Within r2SCAN meta-GGA, Ti₄NiBi₂ (I4/mcm, tetragonal) is found to have a cell volume V (28 atoms) of 540.1 Å³.